First-principles data

tetragonal AlRu5Ti2B2 (P4/mbm); DFT-r2SCAN; CIELAB lightness L*: 78; a* value: 0.00; colour coordinate b*: 0.00; CIELAB chroma C*: 0.00
L12 CuAu3(110)/orthorhombic Ba3P4(010) stack; r2SCAN+rVV10; minimum distance across the interface d_min: 2.19 Å; interface dipole (ID): 1.96 eV